{"formula": "monoclinic InGaN₂", "sg": "Cm, No. 8", "case": "As-for-N substitution (site 8 of 8), 1/16 substitution", "xc": "AM05", "remark": "doubtful: it includes the strain energy of another functional's geometry", "substitution energy E_sub [eV]": 1.96}
{"formula": "Ga3AlN2As2", "sg": "P3m1", "case": "Si substituting for As (next to 1 Al and 3 Ga), 1 in 8", "xc": "LDA", "remark": "doubtful: it includes the strain energy of another functional's geometry", "substitution energy E_sub [eV]": 0.83}
{"formula": "monoclinic Zr₂TaWC₄", "sg": "P2/m, No. 10", "case": "Mo-for-Ta substitution, 1/4 substitution", "xc": "r²SCAN+SOC", "remark": "doubtful: it includes the strain energy of another functional's geometry", "substitution energy E_sub [eV]": 1.58}
{"formula": "ilmenite-type ZnSnO3", "sg": "R-3", "case": "Se substituting for Sn, 1 in 8", "xc": "PET-OMat-S (machine-learned potential)", "remark": "doubtful: this method may have relaxed the cell to another structure than the given one", "substitution energy E_sub [eV]": 3.81}
{"formula": "hexagonal Ru₃Ir", "sg": "P6₃/mmc, No. 194", "case": "Ni-for-Ru substitution, 1/18 substitution", "xc": "PET-OMat-S (machine-learned potential)", "substitution energy E_sub [eV]": 0.44}
{"formula": "orthorhombic La₂ScIr₄Sb₃", "sg": "C222, No. 21", "case": "Cu-for-Ir substitution (site 1 of 3), 1/12 substitution", "xc": "r²SCAN+rVV10", "remark": "doubtful: it includes the strain energy of another functional's geometry", "substitution energy E_sub [eV]": 0.31}
{"formula": "trigonal Pb₂Sn₄Se₅Te", "sg": "P3m1, No. 156", "case": "In-for-Sn substitution (site 2 of 4), 1/12 substitution", "xc": "GGA-PBEsol", "remark": "doubtful", "substitution energy E_sub [eV]": 0.24}
{"formula": "Pt5Ni3Ge7Si", "sg": "Pm", "case": "As substituting for Ge (site 7 of 7), 1 in 21", "xc": "HSE", "substitution energy E_sub [eV]": 0.35}
{"formula": "tetragonal RbCuC₂", "sg": "P4₂/mmc, No. 131", "case": "Ge-for-C substitution, 1/16 substitution", "xc": "r²SCAN", "substitution energy E_sub [eV]": 2.30}
{"formula": "monoclinic Ga₆P₅Sb", "sg": "Cm, No. 8", "case": "In-for-Ga substitution (site 1 of 4), 1/18 substitution", "xc": "LDA", "remark": "doubtful: it includes the strain energy of another functional's geometry", "substitution energy E_sub [eV]": 0.27}
{"formula": "monoclinic Hf₃Ni₂Si₄", "sg": "C2/m, No. 12", "case": "As-for-Si substitution (3-fold site), 1/12 substitution", "xc": "r²SCAN+rVV10", "substitution energy E_sub [eV]": 0.78}
{"formula": "w-BN", "sg": "P63mc", "case": "Cu substituting for B, 1 in 24", "xc": "MACE-MPA-0 (machine-learned potential)", "substitution energy E_sub [eV]": 6.68}
{"formula": "orthorhombic SrCu₂O₃", "sg": "Cmmm, No. 65", "case": "Au-for-Cu substitution, 1/12 substitution", "xc": "MS-PBEl", "remark": "doubtful: it includes the strain energy of another functional's geometry", "substitution energy E_sub [eV]": 1.49}
{"formula": "tetragonal YCoGa₅", "sg": "P4/mmm, No. 123", "case": "Ni-for-Co substitution, 1/4 substitution", "xc": "LDA", "remark": "doubtful: it includes the strain energy of another functional's geometry", "substitution energy E_sub [eV]": 0.09}
{"formula": "orthorhombic BaCaZnSb₂", "sg": "Cmc2₁, No. 36", "case": "Ge-for-Sb substitution (8-fold site), 1/12 substitution", "xc": "GGA-PBEsol", "remark": "doubtful", "substitution energy E_sub [eV]": 1.09}
{"formula": "monoclinic Ba₂LaHfO₆", "sg": "C2/m, No. 12", "case": "Zr-for-Hf substitution, 1/4 substitution", "xc": "optB88-vdW", "remark": "doubtful: it includes the strain energy of another functional's geometry", "substitution energy E_sub [eV]": 0.33}